HSE06 hybrid DFT predicts that orthorhombic SrO3 [Aea2] (at 10 GPa) has a computed smallest direct gap of 4.674 eV.
HSE03 gives an atomically thin sheet of NbS2H (two layers, turned 180°, S over S) a computed smallest direct gap of 3.064 eV.
HSE06 hybrid DFT predicts that orthorhombic BiY3O7 [Cmcm] has a computed smallest direct gap of 3.040 eV.
HSE06 hybrid DFT predicts that trigonal Al3NPAs [P3m1] has a computed smallest direct gap of 0.204 eV.